Compound	Symmetry	Case	Functional	Remark	Calculated band gap [eV]	experiment
AgF6RbTi	P312	-	hybrid DFT (HSE06)	-	4.94	-
N6Sr	Fddd	2.5 GPa	AM05	-	3.51	-
HI3	P2_1/m	3 GPa	HSE06+D3	-	1.14	-
BaAsS2	P21/c	-	hybrid DFT (HSE06)	-	2.00	-
Ga2In2SSe3	Pm	-	HSE06+D3	-	1.59	-
Al2F6MoNa	Fm-3m	-	hybrid DFT (HSE06)	-	2.31	-
AlH8LaLi2	P-1	-	DFT (r2SCAN)	-	2.23	-
Cd3MnSe4	R3m	-	DFT (PBEsol)	not the ground state	0.00	-
GeSc3Te2	C2/c	-	hybrid DFT (HSE06)	-	0.00	-
CsGeHgK	Pbcm	-	hybrid DFT (HSE06)	-	0.69	-
Al4CN2O	I-42m	-	hybrid DFT (HSE06)	-	3.02	-
CrO6SeSr	C2	-	DFT (r2SCAN)	-	0.96	-
HfO2 (001)	C2/m	8.1 Å thick film	DFT (PBEsol)	-	4.33	bulk HfO2 (phase not stated): band gap = 5.68 eV (approximate value)
stillwellite-type BO5PPb	-	ε_biax = -1.2% in the (10-10) plane	DFT (LDA)	-	4.29	-
Ga5N2P2As	Imm2	-	GW (G₀W₀@r2SCAN)	-	1.44	-
BaLaO6Ru2	P4/mmm	-	PBEsol+DMFT	-	0.00	-